Simulation summary

When InSbSe₄ in #10 is calculated with HSE06 + spin-orbit coupling, the intrinsic Seebeck coefficient at 300 K is -43 μV K⁻¹, the intrinsic Seebeck coefficient at 600 K is -26 μV K⁻¹ and the intrinsic Seebeck coefficient at 900 K is -35 μV K⁻¹. When Li₂NbO₃ (lithium niobium oxide) in #12 is calculated with HSE06 + spin-orbit coupling, the Seebeck coefficient along the most conductive principal axis at 900 K without doping is -168 μV K⁻¹, the intrinsic Seebeck coefficient along the second most conductive axis at 900 K is 656 μV K⁻¹ and the Seebeck coefficient S of the undoped material at 900 K along the principal axis of lowest conductivity is -656 μV K⁻¹. When chalcopyrite magnesium germanium arsenide is calculated with HSE06 + spin-orbit coupling, the intrinsic Seebeck coefficient at 900 K is -405 μV K⁻¹. When Bi2Sn3Se6 in R-3m is calculated with r2SCAN + spin-orbit coupling (remark: The undoped crystal's own electrons and holes change the coefficient by 10 μV/K or more up to 10¹⁹ per cm³ at 300 K, up to 10²⁰ at 600 K and up to 10²⁰ at 900 K, and the second set's often at heavier doping and lower temperature too. Those values hang on the overlap, and on giving electrons and holes the same relaxation time. r2SCAN can close a real gap. HSE06 gives these bands a gap of 0.06 eV), the intrinsic Seebeck coefficient at 300 K is 106 μV K⁻¹, the intrinsic Seebeck coefficient at 600 K is 103 μV K⁻¹ and the intrinsic Seebeck coefficient at 900 K is 84 μV K⁻¹.